First-principles data

According to LDA, Sr₃Fe₃Si₂NbO₁₄ in P321 (spin-parallel state) (remark: doubtful: the cell isn't fully relaxed) has a net magnetization of 0.7 μB per atom.

According to r2SCAN+U, Cu₃InO₆ in Cmmm has a net magnetization of 0.0 μB per atom.

According to r2SCAN, Dy₆Fe₂In in Immm (remark: 4f moments left out; the magnetic order is undecided) has a net magnetization of 0.3 μB per atom.

At the vdW-DF2 level, MnAlF₅ in Immm shows a net magnetization of 0.7 μB per atom.

According to r2SCAN+U, CaLaFeO₄ in I4mm has a net magnetization of 0.0 μB per atom.

According to r2SCAN, L12 ScGa₃ in Pm-3m has a net magnetization of 0.0 μB per atom.

At the PBEsol level, Ti₂FeCoNi₂GaAl in Pmm2 (1:1 superlattice) shows a net magnetization of 0.1 μB per atom.

According to HSE06, the (11-20) surface plane of LiCrSe₂ in R-3m (7.3 Å slab) has a net magnetization of 0.8 μB per atom.

According to PBEsol, Sr₁₂Co₅FeGa₆As₆O₁₈ in C222 (remark: the magnetic order is undecided) has a net magnetization of 0.0 μB per atom.

According to r2SCAN+U, KFeSiO₄ in P2₁/c has a net magnetization of 0.0 μB per atom.

According to r2SCAN, Fe₃RhPt₂ in P4/mmm has a net magnetization of 0.0 μB per atom.

At the PBEsol level, CrRh₃ in Pm-3m (spin-parallel state) shows a net magnetization of 0.3 μB per atom.